Simulation summary

We ran hybrid DFT (HSE06) on a silver interstitial defect in B-tantala (remark: further charges may be stable) and found that its transition level above valence band (+3/+2) is 0.90 eV, its transition level below conduction band (+3/+2) is 3.80 eV, its transition level above valence band (+2/+1) is 1.21 eV and its transition level below conduction band (+2/+1) is 3.50 eV.